| formula | symmetry | case | theory | remark | result |
|---|---|---|---|---|---|
| Fd-3m Si(110) on Cmce BaSiN2(010) | - | - | r2SCAN+rVV10 | - | work of separation 0.523 J/m^2; minimum interfacial distance 3.59 Å; interfacial dipole 3.18 eV |
| W(PO4)F | C2/c, monoclinic | - | r2SCAN+U shifted to the HSE06 gap | - | index of refraction at 50° to the a-axis for a wavelength of 589 nm 1.80; refractive index n along [010] at λ = 589 nm 1.94; 589 nm refractive index for polarization 23° off the c-axis 1.95 |
| Nb2Ni7 | C2/m, monoclinic | - | r2SCAN meta-GGA | metallic, and in good metals electrons carry most of the heat | Pugh's ratio B/G 2.57; longitudinal elastic wave velocity (vl) 6.22 km/s; transverse speed of sound 3.15 km/s; average sound velocity 3.53 km/s; Debye temperature θD 460 K; minimal lattice thermal conductivity (k_min) 1.3 W m-1 K-1 |
| PZO | Amm2, orthorhombic | uniaxial strain ∥ [001]: -1.5% | r2SCAN+SOC | - | harmonic mean of the directional hole effective masses 0.605 m₀; strain energy 1.479 meV per atom; longitudinal stress in uniaxial tension (+) or compression (−) -2.163 GPa |
| P-3m1 TiTe2(0001) on R-3m KLaS2(0001) | - | - | r2SCAN+rVV10 with HSE06 band edges | this method failed a lab check: a barrier's change between two metals on one substrate | n-type Schottky barrier height 3.10 eV; p-type Schottky barrier height 0.35 eV |
| Ca3Ga4Ge2 | P-62m, hexagonal | - | r2SCAN meta-GGA | - | calcium electric field gradient (Vzz) 1.50 ×10²¹ V/m²; ηQ(Ca) 0.47; Ca NQCC (absolute value) 1.48 MHz; maximum calcium nuclear quadrupole resonance (NQR) frequency 0.310 MHz; germanium electric field gradient (Vzz) -14.9 ×10²¹ V/m²; ηQ(Ge) 0.00 |
| La7Ni3 | P63mc, hexagonal | - | r2SCAN meta-GGA | - | percentage lattice strain Δa/a at 1% volume dilatation 0.31; percent change in lattice parameter c per 1% change in volume 0.39 |
| VS2N3Cl2 | P-1, triclinic | P substituting for N (next to 1 S and 1 V), 16.7% P substitution | rVV10 | doubtful: the moment doesn't fit the electron count, so bands are partly filled on this k-mesh | calculated E_LUMO − E_HOMO 0.000 eV |
| Rb2CrI2Cl2 | Cmce, orthorhombic | - | r2SCAN+U+rVV10 | - | shortest Cr–Cl distance 2.39 Å; shortest Cr–I distance 2.82 Å; shortest Rb–Cl distance 3.41 Å |
| Fe2Co3Zn | Cmmm | - | r2SCAN meta-GGA | - | L* 80; CIELAB a* 3; b* coordinate in CIELAB colour space 2; C*ab 4 |
| Mg3Zn4 | P63/m, hexagonal | - | r2SCAN meta-GGA | - | average Bader charge of Mg 1.49 e; average Bader charge of Zn -1.12 e |
| Li2MgSnSe4 | I-4 | - | r2SCAN meta-GGA | - | V/N 25.8 Å3/atom |